Crystal & Symmetry & Functional & Result \\
\hline
ScAl2 & P63/mmc & r2SCAN & occupation n_3d per Sc atom 1.9; band center ε_3d − EF of occupied Sc states -1.47 eV; occupation n_3p per Al atom 2.4; band center ε_3p − EF of occupied Al states -3.47 eV \\
Sn4Rh3NiBa2 & P-4m2, tetragonal & r2SCAN & occupation n_5s per Sn atom 1.5; band center ε_5s − EF of occupied Sn states -7.56 eV; occupation n_5p per Sn atom 2.9; band center ε_5p − EF of occupied Sn states -2.77 eV \\
TiHfSc & P-6m2, hexagonal & r2SCAN & occupation n_3d per Sc atom 2.0; band center ε_3d − EF of occupied Sc states -1.11 eV; occupation n_5d per Hf atom 3.1; band center ε_5d − EF of occupied Hf states -1.29 eV; occupation n_3d per Ti atom 2.9; band center ε_3d − EF of occupied Ti states -0.90 eV \\
BiCa4NSe & Cmcm, orthorhombic & r2SCAN+rVV10 & occupation n_4p per Se atom 5.4; mean energy of the filled selenium 4p states measured from the valence band edge -3.19 eV \\
ZnPt2Ca2 & C2/c, monoclinic & r2SCAN & occupation n_5d per Pt atom 9.4; band center ε_5d − EF of occupied Pt states -3.17 eV; occupation n_3d per Zn atom 10; band center ε_3d − EF of occupied Zn states -7.25 eV \\
Ca5Ge2Te2 & Cmce & r2SCAN+rVV10 & occupation n_4s per Ge atom 1.6; mean energy of the filled germanium 4s states measured from the valence band edge -7.46 eV; occupation n_4p per Ge atom 4.1; mean energy of the filled germanium 4p states measured from the valence band edge -1.12 eV; occupation n_5s per Te atom 1.8; mean energy of the filled tellurium 5s states measured from the valence band edge -11.25 eV \\
ScZrFeIr & F-43m & r2SCAN & occupation n_3d per Sc atom 1.9; band center ε_3d − EF of occupied Sc states -2.25 eV; occupation n_4d per Zr atom 3.1; band center ε_4d − EF of occupied Zr states -2.52 eV; occupation n_3d per Fe atom 7.0; band center ε_3d − EF of occupied Fe states -1.24 eV \\
Sc4InSiN2 & P-6m2 & r2SCAN & occupation n_3p per Si atom 3.0; band center ε_3p − EF of occupied Si states -2.49 eV; occupation n_2p per N atom 4.2; band center ε_2p − EF of occupied N states -4.16 eV \\